Crystal, Space group, Theory, Theoretical occupied-unoccupied gap [eV]
Pb2Sn4S3Se3, P3m1, HSEsol, 0.136